Task: estimate the r²SCAN+rVV10 result for rhombohedral K6SnBr8 (space group R-3).
Answer: r.m.s. amplitude of thermal vibration of K along the c-axis at T = 298 K 0.167 Å, u_rms of K perpendicular to c at 298 K 0.177 Å, r.m.s. amplitude of thermal vibration of Sn along the c-axis at T = 298 K 0.146 Å, u_rms of Sn perpendicular to c at 298 K 0.145 Å, r.m.s. amplitude of thermal vibration of Br along the c-axis at T = 298 K 0.176 Å and u_rms of Br perpendicular to c at 298 K 0.168 Å